First-principles data

At the r²SCAN level, Sr<sub>2</sub>Cu<sub>2</sub>Ga in Immm shows a cell volume V of 242.4 Å³, a number of atoms in the cell of 10 and a volume per atom of 24.24 Å³.

At the GGA-PBEsol level, CoFe in C2/m shows a cell volume V of 78.77 Å³ and a number of atoms in the cell of 8.